DFT results

[SOGGA11-X] Hg2STe (space group P-4m2): unit cell volume = 125.1 Å³, number of formula units Z = 1
[HSE12s] NbInSn (space group Cmcm): conventional cell volume = 246.1 Å³, number of formula units Z = 4
[r2SCAN] Rb2CuVS4 (space group Fddd): volume of the conventional unit cell (64 atoms) = 1734 Å³
[PBEsol] RbCaInP2 (space group P-4m2): volume of the unit cell = 166.3 Å³, number of formula units Z = 1